| Formula | Space group | Theory | me* [m₀] |
|---|---|---|---|
| CaMg3(CO3)4 | R32 | r²SCAN | 1.70 |